Simulation summary

B1 MgTe by r2SCAN+D3(BJ) (remark: doubtful: two programs disagree under rev-vdW-DF2) → energy per atom referenced to the P-3m1 structure -31.84 meV/atom
orthorhombic CaO₄Y₂ [Cmcm, #63], Mg_{Y} center by r2SCAN with HSE06 band edges → photoluminescence linewidth at 300 K for recombination of a conduction-band electron with the defect in charge state 0 0.67 eV
cubic ZnTe (100) on top of orthorhombic Ba₂In₂O₅ (100) by r2SCAN+rVV10 with HSE06 band edges → VBO (ZnTe − Ba₂In₂O₅) 0.16 eV, CBO (ZnTe − Ba₂In₂O₅) 0.01 eV
Ir deposited on 4H-SiC (0001) by r2SCAN with HSE06 band edges (remark: this method failed its lab check) → electron Schottky barrier 2.18 eV, hole Schottky barrier 0.96 eV; vs experiment: Ir on SiC (4H): Schottky barrier for electrons = 1.46 eV (298 K, as-deposited contact, zero-bias apparent barrier, I-V)